Calculated properties

* orthorhombic Sb2 Te2 Y5 in Cmce: r²SCAN+rVV10 total spin moment M_spin with spin–orbit coupling (SOC) 0.80 μB per formula unit
* orthorhombic Cu1 O2 Rb1 in Cmcm, at 600 K: r2SCAN median group velocity of heat-carrying phonons along the direction of highest thermal conductivity 4.1 km/s, median lifetime of heat-carrying phonons along the direction of highest thermal conductivity 0.57 ps
* monoclinic Ag1 Ca8 Sn2 in C2/m: r2SCAN modulus of rigidity 15.2 GPa, tensile modulus 38.4 GPa, Poisson's ratio ν 0.26, density 3.09 g cm⁻³, modulus of hydrostatic compression 25.2 GPa, universal anisotropy factor AU 2.3
* tetragonal Ir1 Sc2 in I4/mcm: r²SCAN+rVV10 DOS within ~0.2 eV of EF 1.073 states/eV per atom
* trigonal C8 Sc6 Ti3 in P-31m: r2SCAN E_f -0.61 eV/atom
* monoclinic Ba4 C5 Ir3 in C2/m: r²SCAN, from the optical spectrum free-carrier plasma frequency ωp 2.19 eV
* Si-N-H-O glass (22 at.% N, 17 at.% H and 6 at.% O, balance Si, density 2.617 g/cm³): r²SCAN+rVV10 (remark: a learned potential made the glass) vibrational specific heat (harmonic, T = 100 K) 0.244 kJ/(kg K), vibrational specific heat (harmonic, T = 150 K) 0.407 kJ/(kg K), vibrational specific heat (harmonic, T = 200 K) 0.548 kJ/(kg K), vibrational specific heat (harmonic, T = 250 K) 0.665 kJ/(kg K), vibrational specific heat (harmonic, T = 300 K) 0.760 kJ/(kg K), vibrational specific heat (harmonic, T = 400 K) 0.897 kJ/(kg K)
* triclinic K1 Na3 O4 Si1 in P-1: r2SCAN density 2.72 g cm⁻³, signed distance to the hull of all other phases (positive above) 1 meV atom⁻¹, cohesion energy 4.50 eV/atom
* Pm-3m Ni3Si(111) on P63/mmc MoSe2(0001): r²SCAN+rVV10 (remark: this method failed a lab check: work of separation) work per unit area to separate the interface into two free surfaces 1.06 J/m^2
* rhombohedral Bi2 S6 Sn1 Sr1 in R3: r²SCAN shifted to the HSE06 gap with spin–orbit coupling calculated energy difference ΔE (absorption onset minus band gap) 0.13 eV, optical absorption edge at 10 μm⁻¹ (direct transitions only) 1.99 eV, α_direct at λ = 589 nm 14 per μm, photovoltaic efficiency limit of a 0.5 μm film from direct optical transitions 27.1 %
* Sc2S3 in Fddd, +1.2% biaxial strain in the (001) plane: HSE06 volume 21.7 A^3/atom
* trigonal Li4 P2 S1 Zn2 in P-3m1: r²SCAN+D4 modulus of rigidity 44 GPa, tensile modulus 105 GPa
* MnRh2Si in Fm-3m: r2SCAN Debye temperature (elastic) 402.2 K
* tetragonal PrOI(001)/cubic AlAs(110) heterostructure: r²SCAN+rVV10 with HSE06 band edges (remark: 4f levels left out) Ev(PrOI) - Ev(AlAs) -1.12 eV, Ec(PrOI) - Ec(AlAs) 1.22 eV
* orthorhombic Al1 Si1 Sr1 Zn2 in Imm2: HSE06 softest optical mode frequency at q = 0 (negative if unstable) 103.5 cm^-1
* trigonal Bi2 Li3 Sm1 in P-3m1, (10-10)-oriented surface, 4.1 Å film: PBEsol+SOC surface energy σ 0.81 J/m^2
* triclinic Cs1 Hg2 I8 Mn1 in P-1: r²SCAN+U+rVV10 ωp 0.96 eV, root-mean-square Fermi velocity 1.58 ×10⁵ m/s, product of electrical resistivity ρ and carrier mean free path λ 94.8 ×10⁻¹⁶ Ω m², smallest intraband plasma frequency 0.42 eV, ωp,max 1.35 eV, ρ × λ (best axis) 59.3 ×10⁻¹⁶ Ω m²
* wadeite-type K2TiSi3O9: HSE06 calculated direct band gap 5.19 eV
* orthorhombic Ag1 Ni1 Sn4 Sr2 in Amm2: r2SCAN λ at the reflectance dip 650 nm, reflectance at the dip minimum 43 %
* orthorhombic Al2 Ge1 O5 in Pnnm, (110)-oriented surface, outermost layer 2 O, subsurface a half-occupied layer of Al2Ge2O2 and O, from the bulk band edges: r2SCAN surface ionization potential (IP) 9.53 eV
* monoclinic Cu3 S2 Te1 in C2/m: r2SCAN C_abs/V of a small sphere in water (400–700 nm) 27 μm²/μm³, C_abs/V of a small sphere in water (700–1350 nm) 13 μm²/μm³
* V8Fe in I4/mmm: r2SCAN mean Bader effective charge QB of V 0.14 e, mean Bader effective charge QB of Fe -1.09 e
* tetragonal Li1 N2 V1 in I-42d, (102)-oriented surface: r2SCAN (remark: may be polar) surface energy σ 1.85 J/m^2
* rhombohedral Ba3 O8 Ta2 in R-3m: r2SCAN energy separation between the two highest valence bands 0.00 eV
* tetragonal In3 Pt12 Rh1 in P4/mmm: r2SCAN Rh 4d electron count per atom (filled states) 8.1, EF-referenced center of mass of the occupied Rh 4d partial DOS -2.78 eV, Pt 5d electron count per atom (filled states) 9.0, EF-referenced center of mass of the occupied Pt 5d partial DOS -3.28 eV, In 5s electron count per atom (filled states) 1.1, EF-referenced center of mass of the occupied In 5s partial DOS -6.70 eV
* tetragonal Mg1 Rh2 Ta1 in P4/mmm: TM E_f -0.51 eV/atom
* tetragonal cadmium orthogermanate in I-42d: MACE-MPA-0 (machine-learned potential) bulk modulus B 76 GPa
* tetragonal Be1 Hg1 Te2 in I-42d, Al at the Be position (Al_{Be}), in the growth that favours it most: r²SCAN+rVV10 with HSE06 band edges defect formation energy of the +1 charge state for EF at the valence band edge -0.50 eV, defect formation energy of the 0 charge state for EF at the valence band edge 1.39 eV
* orthorhombic Ca2 N1 O3 P1 in Pnma, P 2p photoelectron line, reference: CoP, in space group 62: r2SCAN binding energy below the valence band edge 131.18 eV, XPS binding energy shift 1.68 eV, initial-state component of the XPS chemical shift -0.72 eV, final-state screening contribution to the chemical shift 2.40 eV
* tetragonal Be1 P2 Sn1 in I-42d: r2SCAN (remark: signs depend on the cell's orientation) Pockels tensor component r63 (electronic part) -1.19 pm/V, Pockels tensor component r41 (electronic part) -1.26 pm/V
* crystalline Tc/amorphous HfO2: r²SCAN with HSE06 band edges (remark: a learned potential made the glass; doubtful) Schottky barrier to the valence band 3.618 eV
* Ba2CaIn3Sn4 in P-4m2: r2SCAN width of the hyperbolic frequency range 0.00 eV, ⟨ε2^inter⟩ (800–2500 nm) 26